- Mn₂ZrS₆ [P-3m1]: r²SCAN+rVV10 conventional cell volume (Z = 1) 177.3 Å³